Simulation summary

compound & symmetry & theory & result \\
\hline
LuCuSrSe$_{3}$ (lutetium copper strontium selenide) & No. 63 & WC & conventional cell volume 553.0 Å³; number of formula units Z 4; volume per atom 23.04 Å³ \\
Cu$_{2}$MgI$_{4}$ (copper magnesium iodide) & No. 65 & r²SCAN & unit cell volume 390.0 Å³; number of atoms in the cell 14; volume per atom 27.86 Å³ \\